Formula; Space group; Method; Average electron effective mass [mₑ]
KMoSbO5; P2_1/c; r²SCAN; 4.20
LiH3O2; C2/m; rev-vdW-DF2; 0.56